Calculations on SiGe7 (P-4m2, no. 115) with r²SCAN yield a conventional cell volume of 179.4 Å³ and a number of atoms in the cell of 8.
Calculations on the zirconium vanadium platinum selenide ZrVPt2Se8 (P2/m, no. 10) with r2SCAN+rVV10 yield a cell volume V of 268.9 Å³, a number of formula units Z of 1 and a volume per atom of 22.41 Å³.
Calculations on the scandium gallium oxide ScGaO2 (P21/m, no. 11) with r²SCAN yield a volume of the conventional unit cell (72 atoms) of 978.5 Å³.
With r²SCAN, we obtain for intermetallic PdAuGa2 (C2/m, no. 12) a unit cell volume of 140.2 Å³, a number of formula units Z of 2 and a volume per atom of 17.53 Å³.